CsBaTiF6 (Imma)
functional: r²SCAN+U
Cs 5p electron count per atom (filled states): 6.0
VBM-referenced center of mass of the occupied Cs 5p partial DOS: -8.26 eV
Ba 5p electron count per atom (filled states): 5.9
VBM-referenced center of mass of the occupied Ba 5p partial DOS: -12.33 eV
Ti 3d electron count per atom (filled states): 2.0
VBM-referenced center of mass of the occupied Ti 3d partial DOS: -3.52 eV

Cu₂HgS₄Si (#31)
functional: DFT (r2SCAN)
Cu 3d electron count per atom (filled states): 9.8
VBM-referenced center of mass of the occupied Cu 3d partial DOS: -1.72 eV
Hg 5d electron count per atom (filled states): 10
VBM-referenced center of mass of the occupied Hg 5d partial DOS: -7.34 eV
Si 3p electron count per atom (filled states): 2.2
S 3p electron count per atom (filled states): 4.8

C₄H₆CoO₆ (#14)
functional: r²SCAN+U+rVV10
Co 3d electron count per atom (filled states): 7.2
VBM-referenced center of mass of the occupied Co 3d partial DOS: -2.11 eV
H 1s electron count per atom (filled states): 0.5
VBM-referenced center of mass of the occupied H 1s partial DOS: -5.68 eV
C 2p electron count per atom (filled states): 2.2
VBM-referenced center of mass of the occupied C 2p partial DOS: -5.95 eV

Sc5In (Cmmm)
functional: DFT (r2SCAN)
Sc 3d electron count per atom (filled states): 1.8
EF-referenced center of mass of the occupied Sc 3d partial DOS: -1.01 eV
In 5s electron count per atom (filled states): 1.3
EF-referenced center of mass of the occupied In 5s partial DOS: -5.84 eV
In 5p electron count per atom (filled states): 2.9
EF-referenced center of mass of the occupied In 5p partial DOS: -1.93 eV

Fe2(C2O4)(HPO4)2·4H2O (P21/c)
functional: r²SCAN+U+rVV10
Fe 3d electron count per atom (filled states): 5.6
VBM-referenced center of mass of the occupied Fe 3d partial DOS: -5.52 eV
H 1s electron count per atom (filled states): 0.4
VBM-referenced center of mass of the occupied H 1s partial DOS: -6.73 eV
C 2p electron count per atom (filled states): 1.8
VBM-referenced center of mass of the occupied C 2p partial DOS: -6.41 eV

KNaNbO₅Sm (#129)
functional: DFT (r2SCAN)
O 2p electron count per atom (filled states): 5.0
VBM-referenced center of mass of the occupied O 2p partial DOS: -1.98 eV

C₅H₁₂ClN (#14)
functional: r²SCAN+rVV10
Cl 3p electron count per atom (filled states): 5.7
VBM-referenced center of mass of the occupied Cl 3p partial DOS: -0.24 eV

Mg3In4Sn4 (C2/m)
functional: DFT (r2SCAN)
In 5s electron count per atom (filled states): 1.3
EF-referenced center of mass of the occupied In 5s partial DOS: -5.02 eV
In 5p electron count per atom (filled states): 2.0
EF-referenced center of mass of the occupied In 5p partial DOS: -3.30 eV
Sn 5s electron count per atom (filled states): 1.6
EF-referenced center of mass of the occupied Sn 5s partial DOS: -7.04 eV